First-principles data

When glassy Si0.62Al0.38O1.164N0.431 is calculated with r2SCAN with HSE06's shift (remark: a learned potential made the glass), the theoretical optical band gap Eg from the Tauc plot is 5.617 eV and the refractive index at 633 nm is 1.704.